Computed values

Calculations on heazlewoodite-type nickel subselenide with r2SCAN meta-GGA yield a formation energy of -0.3 eV/atom. In experiments on Ni3Se2 (R32), the formation enthalpy is -179.5 kJ/mol, or -0.3721 eV/atom (298.15 K, direct reaction calorimetry).